Computed values

According to HSE, Br4Cl2PdTl2 (I4/mmm) has a volume of the unit cell (Z = 2) of 544.9 Å³.
At the PET-MAD-S 1.6 (machine-learned potential) level, C2SeSn4Te (P-6m2) shows a unit-cell volume of 162.4 Å³ and a number of formula units Z of 1.
At the GGA-PBEsol level, Mg3PbSe2Te2 (Amm2) shows a unit cell volume (16 atoms) of 490.1 Å³.
According to r²SCAN+U, CdO4Y2 (Fd-3m) has a unit cell volume of 864.6 Å³ and a number of atoms in the cell of 56.
According to PET-MAD-S 1.6+D3(BJ) (machine-learned potential), Bi2O4Sr (C2/m) has a cell volume (28 atoms) of 506.9 Å³.
At the AM05 level, Cd2S2Se3Zn3 (Imm2) shows a volume of the unit cell of 469.5 Å³, a number of atoms in the cell of 20 and a volume per atom of 23.47 Å³.
According to GGA-PBEsol, GaN3ScY (I4mm) has a conventional cell volume (Z = 2) of 144.2 Å³.
According to r²SCAN, Cr3Mo3Si2 (R32) has a cell volume V (hexagonal axes) of 313.4 Å³ and a number of formula units Z of 3.
At the r²SCAN level, Ru4InSn6 (I-42m) shows a unit cell volume (22 atoms) of 459.1 Å³.
At the MACE-MPA-0 (machine-learned potential) level, CN2Nb2Ta (P3m1) shows a unit cell volume of 67.07 Å³ and a number of formula units Z of 1.
At the GGA-PBEsol level, Ge2O8SiSn (P2) shows a unit-cell volume of 114.0 Å³ and a number of atoms in the cell of 12.
According to r²SCAN, Ag2SiTe3 (Cc) has a volume of the conventional unit cell of 728.4 Å³, a number of formula units Z of 4 and a volume per atom of 30.35 Å³.
At the MACE-MPA-0 (machine-learned potential) level, ReB (I41/amd) shows a volume of the conventional unit cell (Z = 8) of 161.3 Å³.
At the r²SCAN level, Ca2Ga4MgPt3 (P-4m2) shows a volume of the conventional unit cell of 192.1 Å³ and a number of formula units Z of 1.
At the HSE level, AgCu2InSn8 (I4/mmm) shows a volume of the unit cell (24 atoms) of 606.7 Å³.
At the r²SCAN level, InSn5Sr2 (Immm) shows a unit-cell volume (16 atoms) of 457.0 Å³.
At the GGA-PBEsol level, GaInPSb (Pmm2) shows a unit cell volume (4 atoms) of 109.5 Å³.
According to r²SCAN, Ba2VO4 (I4/mmm) has a unit cell volume (Z = 2) of 212.3 Å³ and a volume per atom of 15.16 Å³.
According to r²SCAN+U, Ba2Bi2CuF14Mg (C2/c) has a cell volume V of 1210 Å³ and a number of atoms in the cell of 80.
According to SevenNet-l3i5+D3(BJ) (machine-learned potential), paraelectric lithium metaniobate has a cell volume (hexagonal axes, Z = 6) of 326.9 Å³.
At the r²SCAN level, CuMgScZn (F-43m) shows a unit cell volume (16 atoms) of 266.7 Å³.
According to r²SCAN+rVV10, Ba2PtGe2Si (Pmm2) has a unit cell volume (6 atoms) of 158.0 Å³.
According to r²SCAN, ClNb3O7 (Pnma) has a unit cell volume (44 atoms) of 657.4 Å³.
At the r²SCAN+D3(BJ)-ATM level, barium metaniobate (Pbam) shows a volume of the conventional unit cell of 248.2 Å³ and a number of atoms in the cell of 18.
According to GGA-PBEsol, Ti2Fe4PbC (R-3m) has a unit cell volume (hexagonal axes) of 299.3 Å³ and a number of formula units Z of 3.
According to SevenNet-0 (machine-learned potential), Cr3Al (Fm-3m) has a cell volume (Z = 4) of 195.0 Å³.
At the r²SCAN+rVV10 level, B2In5N5P2 (R3m) shows a cell volume V (hexagonal axes, Z = 3) of 601.8 Å³.
According to r²SCAN, AgGaSiO5 (P1) has a cell volume V of 1714 Å³ and a number of atoms in the cell of 128.
According to r²SCAN, HfCrGe2 (Pbam) has a volume of the conventional unit cell of 774.7 Å³ and a number of formula units Z of 12.
According to r²SCAN, La2Mg3N4 (P-3m1) has a unit cell volume (Z = 2) of 279.7 Å³.
At the rev-vdW-DF2 level, As2Bi4Se3 (P-3m1) shows a unit-cell volume (9 atoms) of 253.5 Å³.
At the r²SCAN+rVV10 level, Nb4WTe2S2 (C2/m) shows a conventional cell volume of 335.9 Å³ and a number of atoms in the cell of 18.